First-principles data

Within DFT (PBE), NaAgO in P4/mmm is found to have a unit cell volume of 48.79 Å³ and a number of atoms in the cell of 3.
Within DFT (PBE), LiUCoIr$_{5}$ in P4/mmm is found to have a unit cell volume (Z = 1) of 116.7 Å³.